Within r2SCAN+rVV10, orthorhombic NaSr3Sb2H (Immm) is found to have an electron effective mass along c of 0.57 m_e, a conduction-band effective mass along b of 0.60 m_e and an electron effective mass along [100] of 1.7 m_e.

tetragonal Ag2MgGeO4 (I-4) was studied in DFT (r2SCAN), where its conduction-band effective mass parallel to the ab plane equals 0.32 m_e and its electron effective mass along c equals 0.32 m_e.

Within r2SCAN+rVV10, orthorhombic CsScNpS5 (Cmcm) is found to have an electron effective mass along [100] of 3.5 m_e and an electron effective mass along c of 42 m_e.

Nb2Ru3Si2 (R3m) was studied in DFT (r2SCAN), where its conduction-band effective mass parallel to the ab plane equals 0.33 m_e and its electron effective mass along c equals 0.25 m_e.

monoclinic RbVO2(SO4)·3H2O (P2_1) was studied in DFT (r2SCAN), where its electron effective mass at 2° from the a axis equals 2.2 m_e, its conduction-band effective mass along b equals 28 m_e and its electron m* at 2° relative to the a–b plane normal equals 49 m_e.

Within DFT (r2SCAN), monoclinic BaCaCuO3 (C2/m) is found to have a conduction-band effective mass along b of 0.70 m_e and an electron effective mass perpendicular to the bc plane of 5.9 m_e.

tetragonal WMo2O6 (P4_2/mnm) was studied in r2SCAN+U, where its conduction-band effective mass parallel to the ab plane equals 1.0 m_e and its electron effective mass along c equals 1.1 m_e.

Within r2SCAN+rVV10, RbPuSnSe3 (P21/m) is found to have a conduction-band effective mass along b of 2.9 m_e and a me* (4° from [101]) of 14 m_e.

monoclinic VTe3 (P2_1/c) was studied in r2SCAN+rVV10, where its conduction-band effective mass along b equals 2.9 m_e, its electron effective mass along c equals 3.7 m_e and its electron effective mass perpendicular to the bc plane equals 14 m_e.

Na2TcBr6 (P21/c) was studied in r2SCAN+rVV10, where its conduction-band effective mass along b equals 2.1 m_e and its electron effective mass along [100] equals 3.2 m_e.

Within r2SCAN+rVV10, monoclinic HgTcF6 (C2/m) is found to have an effective mass of electrons in the [10−1] direction of 0.54 m_e, a me* (6° from [101]) of 0.93 m_e and a conduction-band effective mass along b of 1.3 m_e.

Within DFT (r2SCAN), orthorhombic CaCoHf2N4 (Cmcm) is found to have an electron effective mass along [100] of 0.52 m_e, a conduction-band effective mass along b of 1.8 m_e and an electron effective mass along c of 4.7 m_e.